compound  space group  functional  unit cell volume (Z = 2) [Å³]
Ga3As2Bi  I-4m2  PBEsol+D3  302.5